## Ba6ZrS8 (Fm-3m)
DFT-r2SCAN results
K0: 43 GPa

## Cu3Hf3Mo2Ti3W (Imm2, no. 44)
DFT-PBEsol results
K0: 165 GPa

## CoCu2O5Si (P2_1, no. 4)
r2SCAN+U results
K0: 124 GPa

## AlSr3Zn3 (Cmcm, no. 63)
DFT-r2SCAN results
K0: 35 GPa

## Cl2F4PbSn (Cm, no. 8)
r2SCAN+rVV10 results
K0: 31 GPa

## Bi2CaO6Ti (R3, no. 146)
DFT-r2SCAN results
K0: 83 GPa

## LuLaC2 (R-3m)
SevenNet-l3i5 (machine-learned potential) results
K0: 132 GPa

## AlMn3V4 (R3m, no. 160), no spin
DFT-r2SCAN results
K0: 225 GPa

## Ag5La6Pd (Cmmm, no. 65)
DFT-r2SCAN results
K0: 57 GPa

## Cr3Ni7 (C2/m, no. 12)
DFT-r2SCAN results
K0: 182 GPa

## InSbSn2 (I-42d, no. 122)
r2SCAN+rVV10 results
K0: 42 GPa

## Ga2InP2Sb (Imm2, no. 44)
DFT (LDA) results
K0: 70 GPa

## Ba2MgF6 (P-3m1)
DFT-PBEsol results
K0: 78 GPa

## Fe47Ge16Li (I4/mmm, no. 139)
DFT-r2SCAN results
K0: 158 GPa

## Cu2SnTe3 (Cm), Cm order
PET-OMat-S (machine-learned potential) results
K0: 45 GPa

## Mn5O12V (C2/m, no. 12)
r2SCAN+U+rVV10 results
K0: 78 GPa